{"compound": "K₂Au₂TiTe₄", "space_group": "No. 21", "method": "DFT (PBEsol)", "unit cell volume (Z = 2) [Å³]": 536.4}
{"compound": "rhombohedral Bi₂Se₃", "space_group": "No. 166", "method": "r²SCAN+rVV10", "unit cell volume (hexagonal axes) [Å³]": 436.4, "number of formula units Z": 3}
{"compound": "TiPt₂S₃Se₃", "space_group": "No. 156", "method": "r²SCAN+D3(BJ)", "unit cell volume [Å³]": 184.8, "number of atoms in the cell": 9}
{"compound": "InGa₂P₂Sb", "space_group": "No. 44", "method": "r²SCAN+rVV10", "unit cell volume (Z = 2) [Å³]": 293.1}
{"compound": "O3-LiVO₂", "method": "HSE06+D3", "unit cell volume (hexagonal axes, Z = 3) [Å³]": 101.9, "volume per atom [Å³]": 8.490}
{"compound": "Co2SbAsS2", "space_group": "P21", "method": "r²SCAN+rVV10", "unit cell volume [Å³]": 183.8, "number of formula units Z": 2, "volume per atom [Å³]": 15.32}
{"compound": "CsCl-type RbBr", "space_group": "No. 221", "method": "rev-vdW-DF2", "unit cell volume [Å³]": 68.67, "number of atoms in the cell": 2}
{"compound": "Ta₂SeS₃", "space_group": "No. 156", "method": "DFT-LDA", "unit cell volume [Å³]": 109.6, "number of formula units Z": 1, "volume per atom [Å³]": 18.27}
{"compound": "gamma-Ge3N4", "space_group": "Fd-3m", "method": "HSE06 hybrid DFT", "unit cell volume (Z = 8) [Å³]": 549.4}
{"compound": "AuBiO₂", "space_group": "No. 99", "method": "MACE-MPA-0 (machine-learned potential)", "remark": "doubtful: it relaxed to a cell whose proportions differ from the given one's by over 8%", "unit cell volume [Å³]": 70.05, "number of atoms in the cell": 4}
{"compound": "IrSiP", "space_group": "No. 31", "method": "mBEEF", "unit cell volume [Å³]": 88.57, "number of formula units Z": 2, "volume per atom [Å³]": 14.76}
{"compound": "YZn₂Al₆P₈", "space_group": "No. 166", "method": "r2SCAN meta-GGA", "unit cell volume (hexagonal axes, 51 atoms) [Å³]": 1047}